DFT results

Compound  Space group  Case  Theory  Remark  Cleaving energy [J/m2]
CaCdBr4  P2/m  2D slab, 1 layer thick  r²SCAN+D3(BJ)-ATM  -  0.2
MoReS4  C2/m  2D slab, 2 monolayers  DFT (LDA)  -  0.4
3R-WS2  -  2D slab, 1 layer thick  PBE+D3(BJ)  -  0.5
W2MoS3Se3  Cm  2D slab, 2 monolayers  DFT (LDA)  -  0.3
ordered In0.5Ga0.5Te  P6_3mc  2D slab, 2 monolayers  PBE+D3(BJ)  -  0.3
rhombohedral Sb2Se3  -  2D slab, 2 monolayers  DFT (LDA)  -  0.3
HfZrS4  C2/m  sheet, 1 layer  rev-vdW-DF2  -  0.3
rhombohedral graphite (C)  R-3m  sheet, 2 layers  DFT (LDA)  -  0.1
MgAl2H8  P-3m1  2D slab, 3 monolayers  PBE+D3(BJ)  -  0.4
SnCuO2  P4mm  sheet, 3 layers  DFT (LDA)  -  0.5
TiSSe  P3m1  2D slab, 2 monolayers  DFT (LDA)  -  0.3
ordered WS0.5Se1.5  P2/m  2D slab, 2 monolayers  PBE+D3(BJ)  -  0.6
SnSSe  P3m1  2D slab, 1 layer thick  DFT (LDA)  -  0.2
Ge2Bi3SbTe8  Pm  sheet, 1 layer  rev-vdW-DF2  -  0.3
InTaS2Se2  Pm  2D slab, 3 monolayers  PBE+D3(BJ)  -  0.4
ScSbSe2Te  R3m  sheet, 3 layers  DFT (LDA)  -  0.4
TaS2  R-3m  2D slab, 1 layer thick  rev-vdW-DF2  -  0.5
Bi2Te3  R-3m  sheet, 2 layers  DFT (LDA)  -  0.3
Mo2S3Se  Cm  sheet, 2 layers  PET-OMat-S+D3(BJ) (machine-learned potential)  -  0.5
ordered SnS1.5Se0.5  Cm  2D slab, 2 monolayers  PBE+D3(BJ)  -  0.3
WSSe  P-3m1  2D slab, 2 monolayers  PET-OMat-S+D3(BJ) (machine-learned potential)  -  0.6
LiOH  P4/nmm  2D slab, 4 monolayers  PBE+D3(BJ)  -  0.5
SbVSe4  P2/m  sheet, 2 layers  DFT (LDA)  doubtful  0.3
PbSnSe2Te  R3m  2D slab, 1 layer thick  rVV10  -  0.5